First-principles data

scheelite-type ScVO4 (space group #88), Pt_{V} defect, 1 in 4 by SCAN+rVV10 (remark: doubtful: it includes the strain energy of another functional's geometry) → substitution energy 8.67 eV
orthorhombic LaBiAl2O6 (space group #44) by DFT (r2SCAN) → maximum Pockels coefficient r_max 35.8 pm/V, largest product of the cubed refractive index and the Pockels coefficient 394 pm/V, largest n³r divided by the dielectric constant along the field 6.56 pm/V
trigonal La2Pd6B (space group #164) by DFT (r2SCAN) → mean interband ε″ (800–2500 nm) 19
tetragonal PbSn2SSe2 (space group #139), (110) surface, 11.8 Å film by hybrid DFT (HSE06) → theoretical Eg 0.92 eV
Ru(10-11) (P63/mmc)/BaCu2O2(112) (I41/amd) junction by r2SCAN+rVV10 (remark: this method failed a lab check: work of separation) → work of separation W_sep 2.33 J m-2
KLu2NbO6 (space group R3) by AM05 (remark: doubtful) → hole effective mass (harmonic mean over directions) 2.427 m_e
Ti8Ga4CN3 (space group P-3m1) by LDA+SOC → density of states within about 0.4 eV of the Fermi energy 0.432 states/eV per atom
tetragonal Nb2AlSb3 (space group #115) by DFT (r2SCAN) → interband contribution to ε2 at 3 eV 22, interband contribution to ε2 at 5 eV 19
monoclinic Cu2AgAu (space group #10) by DFT (PBEsol) → heat of formation 0.06 eV/atom
Ti2V4O9 (space group P-3c1) by Boltzmann equation in r2SCAN+U (remark: without scattering by spins) → lattice thermal conductivity anisotropy κ_max/κ_min at 300 K (r2SCAN+U, BTE) 1.09, lattice thermal conductivity along the least conductive direction at 300 K (BTE, r2SCAN+U) 14.14 W/(m K), Tr(κph)/3 at 300 K from the phonon Boltzmann equation at the r2SCAN+U level 15.04 W/(m K)
CsRbGeSe2S (space group C2/m) by r2SCAN+rVV10 → electric field gradient Vzz at Cs 5.19 ×10²¹ V/m², Cs quadrupolar asymmetry parameter ηQ 0.60, absolute value of eQV_zz/h at the cesium nucleus 0.430 MHz, highest NQR transition frequency for Cs 0.089 MHz, electric field gradient Vzz at Rb 2.77 ×10²¹ V/m², Rb quadrupolar asymmetry parameter ηQ 0.01
Hf3W on amorphous ZrO2 by r2SCAN with HSE06 band edges (remark: a learned potential made the glass; doubtful) → EF − Ev at the interface 4.17 eV
tetragonal YbLa2O4I (space group #123) by DFT (PBEsol) → wavenumber of the lowest-lying optical phonon at the Brillouin zone centre (negative if imaginary) 44.65 cm-1
tetragonal CdSb2 (space group #98), (100) surface, top layer Sb, then 2 Cd, from the bulk band edges by hybrid DFT (HSE06) → valence band maximum below the vacuum level 5.23 eV
Ti2Ga3 on top of 3C-SiC(110) by DFT (r2SCAN) → interfacial energy 2.28 J m-2
rock salt NaF (space group #225), at 300 K by DFT (r2SCAN) → frequency at which the normalised accumulated lattice thermal conductivity reaches 50% 152 cm-1, frequency at which the normalised accumulated lattice thermal conductivity reaches 90% 237 cm-1